{"compound": "Ge-III", "method": "Tersoff (force field)", "conventional cell volume (12 atoms) [Å³]": 261.4}
{"compound": "2H-LiNbSe2", "method": "optB86b-vdW", "conventional cell volume (Z = 2) [Å³]": 144.1, "volume per atom [Å³]": 18.01}
{"compound": "monoclinic ordered Sc0.5Al0.5N", "space_group": "P2/m, #10", "method": "PET-OMAD-S (machine-learned potential)", "conventional cell volume (12 atoms) [Å³]": 117.5, "volume per atom [Å³]": 9.788}
{"compound": "tetragonal NbMoF6", "space_group": "P4/mmm, #123", "method": "r²SCAN+U", "conventional cell volume (8 atoms) [Å³]": 140.4, "volume per atom [Å³]": 17.55}
{"compound": "cubic KRuO3", "space_group": "Fd-3m, #227", "method": "r²SCAN", "conventional cell volume [Å³]": 1097, "number of atoms in the cell": 80}
{"compound": "rhombohedral InAlTe3", "space_group": "R32, #155", "method": "GGA-PBEsol", "conventional cell volume (hexagonal axes, Z = 6) [Å³]": 874.2, "volume per atom [Å³]": 29.14}
{"compound": "trigonal LiPdGaCl6", "space_group": "P-31c, #163", "method": "GGA-PBEsol", "conventional cell volume (Z = 2) [Å³]": 351.3, "volume per atom [Å³]": 19.52}
{"compound": "rhombohedral NiV2Cl6", "space_group": "R-3, #148", "method": "r²SCAN+U", "conventional cell volume (hexagonal axes) [Å³]": 1205, "number of atoms in the cell": 54}